| crystal | space group | expt. | functional | lowest optical phonon frequency at Γ (imaginary shown as negative) [cm^-1] | average κ_L at 300 K [W/m-K] | isotopically pure lattice thermal conductivity κ_pure at 300 K, averaged over x, y and z [W/m-K] |
|---|---|---|---|---|---|---|
| baddeleyite-type TiO2 | P21/c | TiO2 (phase not stated): thermal conductivity = 8.8 W/(m K) | r²SCAN | 132.6 | 9.821 | 9.871 |